zircon-type TaBO₄; DFT (r2SCAN); specific heat at constant volume at 298 K: 0.346 J/g·K
yellow-phase CsSnI3 (space group Pnma); r2SCAN+rVV10; specific heat at constant volume at 298 K: 0.195 J/g·K
Se₂S (space group P2₁); r2SCAN+rVV10; specific heat at constant volume at 298 K: 0.367 J/g·K
Sr₃YRhO₆ (space group R3̄c); DFT (r2SCAN); specific heat at constant volume at 298 K: 0.413 J/g·K